First-principles data

| Compound | Symmetry | Method | Remark | Result |
|---|---|---|---|---|
| Na$_3$LiSe$_2$ | P$\bar{4}$m2 | r2SCAN | - | E above hull 41 meV/atom; E$_{coh}$ 2.91 eV/atom; density 2.68 g/cm3 |
| MgTaNbO$_6$ | P$\bar{3}$1c | r2SCAN | - | E above hull 99 meV/atom; E$_{coh}$ 6.65 eV/atom; density 6.25 g/cm3; formation energy per atom including spin-orbit coupling -2.967 eV/atom |
| ZrGeO4 | I41/amd | r2SCAN | - | E above hull 20 meV/atom; E$_{coh}$ 6.27 eV/atom; density 5.35 g/cm3 |
| CsIn$_2$NpCl$_6$ | R3 | r2SCAN+rVV10 | - | E above hull 101 meV/atom; E$_{coh}$ 3.70 eV/atom; density 4.00 g/cm3; formation energy per atom including spin-orbit coupling -1.792 eV/atom |
| dissakisite-(La) (CaLaMgAl$_2$Si$_3$O$_{12}$(OH)) | - | r2SCAN | - | E above hull 0.0 meV/atom; E$_{coh}$ 6.27 eV/atom; density 3.93 g/cm3 |
| CsNa$_2$Cu$_3$P$_2$ | R$\bar{3}$m | r2SCAN | - | E above hull 0.0 meV/atom; E$_{coh}$ 3.06 eV/atom; density 3.94 g/cm3 |
| Rb$_3$Y$_2$NpSe$_6$ | C2/m | r2SCAN+rVV10 | - | E above hull 2 meV/atom; E$_{coh}$ 4.65 eV/atom; density 5.14 g/cm3; formation energy per atom including spin-orbit coupling -1.940 eV/atom |
| Cs$_2$Pm$_2$PuS$_6$ | C2/m | r2SCAN+rVV10 | 4f levels left out | E above hull 20 meV/atom; density 4.64 g/cm3; total moment (4f moments not included) 0.00 μB per formula unit |
| RbTl$_2$GaF$_6$ | P2$_1$/c | r2SCAN | - | E above hull 8 meV/atom; E$_{coh}$ 3.89 eV/atom; density 6.17 g/cm3; formation energy per atom including spin-orbit coupling -2.547 eV/atom |
| PaAsS$_4$ | C2 | r2SCAN+rVV10 | - | E above hull 81 meV/atom; E$_{coh}$ 4.73 eV/atom; density 4.75 g/cm3; formation energy per atom including spin-orbit coupling -1.037 eV/atom |
| Rb2CdCrCl6 | I4/mmm | r2SCAN+U+rVV10 | - | E above hull 18 meV/atom; density 3.44 g/cm3 |
| Ca$_2$SnSe$_3$ | P$\bar{3}$m1 | r2SCAN+rVV10 | - | E above hull 48 meV/atom; E$_{coh}$ 4.34 eV/atom; density 4.56 g/cm3; formation energy per atom including spin-orbit coupling -1.663 eV/atom |